Computed values

formula & space group & theory & result \\
\hline
Ir$_2$PtPdSi$_4$ & Pm & LAK & volume of the unit cell (8 atoms) 119.2 Å³ \\
Al6N5As & Cm & r2SCAN & unit cell volume 288.9 Å³; number of atoms in the cell 24 \\
ScF3 & P63/mmc & HSE06 & unit-cell volume (Z = 2) 79.71 Å³ \\
AlInN$_2$ & R$\bar{3}$m & PBE & cell volume V (hexagonal axes) 128.5 Å³; number of formula units Z 3 \\
LiZn2AlO4 & I-42m & PBEsol & volume of the unit cell 175.2 Å³; number of atoms in the cell 16 \\
ScPtRhZn & I$\bar{4}$m2 & r2SCAN & cell volume 121.5 Å³; number of formula units Z 2 \\
Ag$_{12}$Au$_3$In & P4/mmm & r2SCAN & volume of the unit cell 281.0 Å³; number of formula units Z 1 \\
La$_4$PdPtN$_4$ & Cmmm & r2SCAN & cell volume 357.0 Å³; number of formula units Z 2 \\
Ba$_2$(OH)$_2$BrCl & P3m1 & r2SCAN & cell volume (8 atoms) 183.4 Å³ \\
CePtN & P4/nmm & r2SCAN & unit cell volume 111.1 Å³; number of atoms in the cell 6 \\
Pb$_2$AlTaO$_6$ & P4/mmm & SevenNet-l3i5 (machine-learned potential) & cell volume 125.9 Å³; number of atoms in the cell 10 \\
Ti2GeO6 & C222 & PBE+U & unit cell volume 358.8 Å³; number of atoms in the cell 18 \\
LaScAl$_2$O$_6$ & I$\bar{4}$2m & CHGNet 0.3.0 (machine-learned potential) & unit cell volume (Z = 2) 207.5 Å³ \\
CGe$_{13}$ & I$\bar{4}$m2 & PBEsol & unit cell volume (28 atoms) 590.2 Å³; volume per atom 21.08 Å³ \\
AgBiOCl$_2$ & Cmcm & r²SCAN+D3(BJ) & unit-cell volume (20 atoms) 418.0 Å³; volume per atom 20.90 Å³ \\
Ag$_2$GaBO$_4$ & I$\bar{4}$ & MACE-MPA-0+D3(BJ) (machine-learned potential) & cell volume V 182.6 Å³; number of atoms in the cell 16 \\
ordered BaTe$_{0.6}$S$_{0.2}$Se$_{0.2}$ & Cm & PBEsol & volume of the conventional unit cell 765.5 Å³; number of atoms in the cell 20 \\
In$_2$TiFCl$_4$ & P4/mmm & SevenNet-l3i5 (machine-learned potential) & conventional cell volume (8 atoms) 222.8 Å³ \\
Ti3Co2Cu & P-3m1 & r2SCAN & unit-cell volume (6 atoms) 82.32 Å³; volume per atom 13.72 Å³ \\
CaMg$_5$Bi$_4$ & P$\bar{3}$m1 & PET-OMAD-S (machine-learned potential) & unit cell volume 284.8 Å³; number of atoms in the cell 10; volume per atom 28.48 Å³ \\
Ni6CuAgSnPb11 & Pm & r2SCAN & unit cell volume 438.5 Å³; number of formula units Z 1; volume per atom 21.92 Å³ \\
NaGa$_2$Ge$_2$ & Imm2 & r²SCAN+rVV10 & unit cell volume (Z = 2) 204.2 Å³ \\
Ba$_2$AlSb & Amm2 & PET-OMat-S (machine-learned potential) & volume of the conventional unit cell 305.6 Å³; number of atoms in the cell 8 \\
As$_2$Te$_2$S & R$\bar{3}$m & HSE06+D3 & conventional cell volume (hexagonal axes) 354.8 Å³; number of formula units Z 3; volume per atom 23.65 Å³ \\